Simulation summary

At the r2SCAN level, Sc6C2OS3 [C2/m, #12] shows a volume of 14.8 A^3/atom. According to r2SCAN+rVV10, a monoclinic Ni3Sn4(001)/cubic Fe(100) junction has a work per unit area to separate the interface into two free surfaces of 3.46 J m⁻², a minimum distance across the interface d_min of 2.46 Å and a V_CPD of 0.601 eV.